formula & space group & method & electron band mass [m0] \\
\hline
Ba$_{2}$NiH$_{4}$ & #15 & r2SCAN & 1.20 \\